Computed values

Calculations on La3AsTe2 (C2/m) with r2SCAN+rVV10 yield a shear modulus of 33.5 GPa, a Young's modulus of 85.4 GPa, a Poisson ratio of 0.27, a density of 6.40 g/cm³, a hydrostatic bulk modulus of 63.0 GPa and a universal anisotropy index of 2.2.